Computed values

HSEsol gives SrH in P-3m1, trigonal a volume of 25.3 A^3/atom.
r2SCANh gives infinite-layer SrCuO2 in P4/mmm a volume of 13.1 A^3/atom.